Computed values

Crystal	Symmetry	Case	Theory	Largest shift of a host atom [Å]
tetragonal Ac3O4I	P4/mmm	neutral Xe interstitial defect, 32-atom cell	r2SCAN	2.410
monoclinic WV3SeTe7	Cm	neutral O interstitial defect, 36-atom cell	r²SCAN+rVV10	0.231